Calculated properties

Within r2SCAN+rVV10 shifted to the HSE06 gap, K₂UGeS₄ (P2/m) is found to have a long-wavelength limit of the optical refractive index n∞ of 2.36, an optical dielectric constant of 5.57, an optical constant n at 589 nm of 2.51, a Δn(λ → ∞) of 0.284, a birefringence value (Δn) at λ = 589 nm of 0.431 and a direct-transition absorption onset at α = 1 × 10⁴ cm⁻¹ of 2.63 eV.

Within r2SCAN+U shifted to the HSE06 gap, CaMg₃₀TiO₃₂ (P4/mmm) is found to have a long-wavelength limit of the optical refractive index n∞ of 1.74, an optical dielectric constant of 3.01, an optical constant n at 589 nm of 1.76, a Δn(λ → ∞) of 0.000, a birefringence value (Δn) at λ = 589 nm of 0.000 and a direct-transition absorption onset at α = 1 × 10⁴ cm⁻¹ of 5.85 eV.

C18H18Cl2N2O2 (P-1) was studied in r2SCAN+rVV10 shifted to the HSE06 gap, where its long-wavelength limit of the optical refractive index n∞ equals 1.80, its optical dielectric constant equals 3.25, its optical constant n at 589 nm equals 1.86, its Δn(λ → ∞) equals 0.289, its birefringence value (Δn) at λ = 589 nm equals 0.322 and its νd equals 21.

Within r2SCAN+rVV10 shifted to the HSE06 gap, V₂O₃(SeO₃)₂ (P2₁/c) is found to have a long-wavelength limit of the optical refractive index n∞ of 2.16, an optical dielectric constant of 4.68, an optical constant n at 589 nm of 2.26, a Δn(λ → ∞) of 0.153, a birefringence value (Δn) at λ = 589 nm of 0.212 and a νd of 14.

lutetium oxycarbonate (Lu₂O₂(CO₃)) (Cmcm) was studied in r2SCAN shifted to the HSE06 gap, where its long-wavelength limit of the optical refractive index n∞ equals 1.86, its optical dielectric constant equals 3.48, its optical constant n at 589 nm equals 1.89, its Δn(λ → ∞) equals 0.097, its birefringence value (Δn) at λ = 589 nm equals 0.102 and its νd equals 58.

Within r2SCAN shifted to the HSE06 gap, NaSeO2Cl (P21/m) is found to have a long-wavelength limit of the optical refractive index n∞ of 1.96, an optical dielectric constant of 3.83, an optical constant n at 589 nm of 2.03, a Δn(λ → ∞) of 0.353, a birefringence value (Δn) at λ = 589 nm of 0.428 and a νd of 17.

Within r2SCAN shifted to the HSE06 gap, pyrite-type PtP2 (Pa-3) is found to have a long-wavelength limit of the optical refractive index n∞ of 3.98, an optical dielectric constant of 15.8, an optical constant n at 589 nm of 5.05, a direct-transition absorption onset at α = 1 × 10⁴ cm⁻¹ of 2.12 eV, a computed energy difference ΔE (absorption onset minus band gap) of 0.43 eV and a direct-transition absorption onset at α = 10 × 10⁴ cm⁻¹ of 2.38 eV.

Bi2SeS2 (Immm) was studied in r2SCAN shifted to the HSE06 gap+SOC, where its long-wavelength limit of the optical refractive index n∞ equals 4.43, its optical dielectric constant equals 19.6, its optical constant n at 589 nm equals 4.89, its Δn(λ → ∞) equals 0.531, its birefringence value (Δn) at λ = 589 nm equals 1.461 and its direct-transition absorption onset at α = 1 × 10⁴ cm⁻¹ equals 0.59 eV.